| compound | space group | system | functional | remark | top zone-centre optical mode [cm^-1] |
|---|---|---|---|---|---|
| monoclinic NbP$_5$O$_{15}$ | No. 5 | - | DFT-r2SCAN | without LO-TO splitting | 1377 |
| antifluorite disodium oxide | - | pressure: 15 GPa | DFT-PBEsol | without LO-TO splitting | 411 |
| tetragonal PtPd | No. 123 | in the NiPt lattice | DFT-PBE | without LO-TO splitting | 282 |
| trigonal Ga$_2$PSb | No. 156 | - | DFT-PBEsol | without LO-TO splitting | 340 |